Computed values

V6O7F5 (#1); r2SCAN+U shifted to the HSE06 gap; refractive index at long wavelengths: 2.30; electronic permittivity: 5.30; refractive index at 589 nm: 2.85; birefringence at long wavelengths: 0.373; birefringence at 589 nm: 1.288; onset of direct absorption at 1 per μm: 1.93 eV
CoLiP2O7 (#4); r2SCAN+U shifted to the HSE06 gap; refractive index at long wavelengths: 1.79; electronic permittivity: 3.19; refractive index at 589 nm: 1.88; birefringence at long wavelengths: 0.124; birefringence at 589 nm: 0.185; Abbe number: 7.3
NpRbCs2O5 (#71); r2SCAN shifted to the HSE06 gap + SOC; refractive index at long wavelengths: 1.86; electronic permittivity: 3.47; refractive index at 589 nm: 1.92; birefringence at long wavelengths: 0.031; birefringence at 589 nm: 0.034; onset of direct absorption at 1 per μm: 2.84 eV
ErCaCsCl6 (#149); r2SCAN+rVV10 shifted to the HSE06 gap; refractive index at long wavelengths: 1.60; electronic permittivity: 2.56; refractive index at 589 nm: 1.62; birefringence at long wavelengths: 0.003; birefringence at 589 nm: 0.003; Abbe number: 46
ordered CdSiAs0.5P1.5 (#5); r2SCAN shifted to the HSE06 gap; refractive index at long wavelengths: 3.08; electronic permittivity: 9.51; refractive index at 589 nm: 3.49; birefringence at long wavelengths: 0.044; birefringence at 589 nm: 0.029; onset of direct absorption at 1 per μm: 2.55 eV
RuPdCl6 (#12); r2SCAN+rVV10 shifted to the HSE06 gap; refractive index at long wavelengths: 2.36; electronic permittivity: 5.55; refractive index at 589 nm: 2.71; birefringence at long wavelengths: 0.343; birefringence at 589 nm: 0.478; onset of direct absorption at 1 per μm: 1.99 eV
Fe2Cu2Ge4O13 (#11); r2SCAN+U shifted to the HSE06 gap; refractive index at long wavelengths: 1.89; electronic permittivity: 3.56; refractive index at 589 nm: 1.93; birefringence at long wavelengths: 0.107; birefringence at 589 nm: 0.128; Abbe number: 26
CoNaRbO3 (#15); r2SCAN+U shifted to the HSE06 gap; refractive index at long wavelengths: 2.10; electronic permittivity: 4.43; refractive index at 589 nm: 2.45; birefringence at long wavelengths: 0.377; birefringence at 589 nm: 0.453; onset of direct absorption at 1 per μm: 2.18 eV
UInKCl6 (#163); r2SCAN+U shifted to the HSE06 gap; refractive index at long wavelengths: 1.73; electronic permittivity: 2.98; refractive index at 589 nm: 1.77; birefringence at long wavelengths: 0.055; birefringence at 589 nm: 0.064; Abbe number: 24
C5H5BBrNO2 (P21/c); r2SCAN+rVV10 shifted to the HSE06 gap; refractive index at long wavelengths: 1.78; electronic permittivity: 3.15; refractive index at 589 nm: 1.82; birefringence at long wavelengths: 0.249; birefringence at 589 nm: 0.281; Abbe number: 24
RuCrAcO6 (#5); r2SCAN+U shifted to the HSE06 gap; refractive index at long wavelengths: 2.38; electronic permittivity: 5.68; refractive index at 589 nm: 2.73; birefringence at long wavelengths: 0.238; birefringence at 589 nm: 0.426; onset of direct absorption at 1 per μm: 2.31 eV
Pd2BaF6 (#139); r2SCAN shifted to the HSE06 gap; refractive index at long wavelengths: 2.02; electronic permittivity: 4.06; refractive index at 589 nm: 2.32; birefringence at long wavelengths: 0.463; birefringence at 589 nm: 0.855; onset of direct absorption at 1 per μm: 2.61 eV